Calculated properties

[r²SCAN] (001)-oriented Sr₂Pb₂EuCu₃O₈ surface (P4/mmm), terminated by half a layer of Cu over PbO: isotropic part of the surface stress tensor (positive for tension) = -1.0 N/m
[r²SCAN] (001)-oriented ZrVP surface (Pnma), terminated by Zr over P: isotropic part of the surface stress tensor (positive for tension) = 2.4 N/m
[r²SCAN] (001)-oriented Ag₂S₂O₇ surface (P-1), terminated by O over Ag: isotropic part of the surface stress tensor (positive for tension) = 0.6 N/m
[r²SCAN] (111)-oriented ScB₄ surface (P4/mbm), terminated by half a layer of Sc over 2 B: isotropic part of the surface stress tensor (positive for tension) = 1.3 N/m